Computed values

Ziman's formula (on r2SCAN's electron-phonon coupling, with PBEsol's spin-orbit correction) run on Nb2WSi2 [P4/mbm, #127], spin-orbit: if heavy finished: d ln ρ_e-ph/dT at room temperature (r2SCAN, SOC-corrected where applicable) = 0.375 % per K
DFT-HSE06 run on Ba8Ti3Nb4O24 [P3m1, #156] finished: theoretical smallest valence-to-conduction band separation at the same k-point = 3.56 eV, theoretical fundamental gap including spin–orbit effects = 3.56 eV
r2SCAN and r2SCAN+rVV10 run on AgGaSnTe4 [I-4, #82] finished: maximum polar-mode LO frequency ω_LO = 212 1/cm
r2SCAN+U run on CrSiO2 [P2/c, #13] finished: elastic modulus c46 = -6.2 GPa
DFT-r2SCAN run on Ag2Au4Sn3 [C2/m, #12] finished: ρλ along the worst axis = 25.9 ×10⁻¹⁶ Ω m²
r2SCAN+rVV10 run on panichiite ((NH4)2SnCl6) finished: d_NN(N–H) = 1.03 Å, d_NN(Sn–Cl) = 2.44 Å
DFT-r2SCAN run on CoPtZn2 [Fm-3m] finished: theoretical band gap E_g = 0.00 eV
DFT-r2SCAN run on Sc3InN4 [Pm-3m, #221], uniaxial strain ∥ [111]: -2% finished: average volume per atom = 11.7 Å^3/atom
DFT-r2SCAN run on BaCu4S4 [I4/m, #87] finished: Fermi-level DOS projected onto Ba 5d orbitals (per eV per Ba atom) = 0.083, Fermi-level DOS projected onto Cu 3d orbitals (per eV per Cu atom) = 0.53, Fermi-level DOS projected onto S 3p orbitals (per eV per S atom) = 0.60
r2SCAN+rVV10 run on monoclinic SrSiO3(10-1) on a cubic RbBr(100) substrate finished: work per unit area to separate the interface into two free surfaces = 0.582 J m-2, shortest interfacial contact distance = 2.65 Å, interface dipole (ID) = 1.33 eV
rVV10 run on WTi3SSe7 [P3m1, #156], fixed WMo3SSe7 cell finished: lowest optical phonon frequency at Γ (imaginary shown as negative) = 12.63 1/cm
DFT-PBEsol run on WPt5 [P-62m, #189], pressurized to 3 GPa finished: lowest optical phonon frequency at Γ (imaginary shown as negative) = 82.23 1/cm
r2SCAN + SOC run on FeNi14Si [P4/mmm, #123] finished: spin-only magnetisation = 0.81 T
DFT-HSE06 run on La2ScGaO6 [P2_1/c, #14] finished: theoretical band gap E_g = 6.15 eV
HSE06 + SOC run on Zn2SnGeN4 [Pmn2_1, #31], holes finished: absolute Seebeck coefficient S(T = 300 K) at doping level N = 1e+18 cm⁻³ = 516 uV/K, absolute Seebeck coefficient S(T = 300 K) at doping level N = 1e+19 cm⁻³ = 321 uV/K, absolute Seebeck coefficient S(T = 300 K) at doping level N = 1e+20 cm⁻³ = 145 uV/K, absolute Seebeck coefficient S(T = 300 K) at doping level N = 1e+21 cm⁻³ = 65 uV/K
DFT-r2SCAN run on PtCuAu [Cmcm, #63] finished: unscreened Drude plasma frequency ħω_p = 6.50 eV, unscreened plasma energy (minimum over polarisation directions) = 6.16 eV, lowest plasmon frequency = 22.44 eV, plasmonic FOM (−Re ε/Im ε) at 633 nm = 0.51, solar energy absorption of an opaque layer = 31 %, light transmittance τ_v of a 10 nm layer = 25 %
r2SCAN+rVV10 run on Mg2In2Se5 [P-3m1, #164] finished: rate of change of the band gap with pressure = 53.8 meV/GPa, theoretical bandgap volume deformation potential α_V = -1.96 eV, theoretical logarithmic volume derivative of the minimum direct bandgap = -1.96 eV, bulk modulus −V(∂P/∂V) = 36.4 GPa
r2SCAN+SOC run on TaTiSi2As2 [P4mm, #99] finished: density of states within about 0.2 eV of the Fermi energy = 0.258 states/eV per atom
SCAN+rVV10 run on TiCuAg [I4mm, #107] finished: density of states within about 0.2 eV of the Fermi energy = 0.369 states/eV per atom, mean carrier speed at the Fermi energy = 3.990 10⁵ m/s, degree of spin polarisation around E_F = 35.63 %, largest on-site spin moment = 0.456 μ_B
DFT-r2SCAN run on Cu2TiO4 [P2/m] finished: formation energy from the elements = -1.83 eV atom⁻¹
HSE06 + SOC run on HgBeTe2 [Cm, #8], holes finished: peak thermoelectric power factor per relaxation time at room temperature = 4.7 ×10¹⁰ W/(m K² s), peak thermoelectric power factor per relaxation time at 600 K = 15 ×10¹⁰ W/(m K² s), peak thermoelectric power factor per relaxation time at 900 K = 27 ×10¹⁰ W/(m K² s)
DFT-r2SCAN run on CuTi2O5 [C2/c, #15] finished: highest lattice vibrational frequency = 907 1/cm, highest Γ-point LO phonon wavenumber = 904 1/cm, mean phonon frequency = 371 1/cm, Debye temperature from the mean phonon frequency = 712 K, widest gap in the phonon density of states = 0 1/cm, phonon zero-point energy E_ZP = 69.0 meV per atom
HSE06+BSE run on Cs2MgC2O6 [R-3m, #166] finished: binding energy E_bind of the lowest momentum-direct exciton = 2.082 eV, refractive index at 589 nm including excitonic effects = 1.710
DFT-r2SCAN run on Cu2MnGeS4 [I-42m] finished: energy above the convex hull = 0.0 meV per atom, cohesive energy (E_coh) = 3.94 eV atom⁻¹, ρ_calc = 4.19 g/cc [measured: Cu2MnGeS4 (orthorhombic, Pmn21): density = 4.0999 g/cm³ (X-ray density)]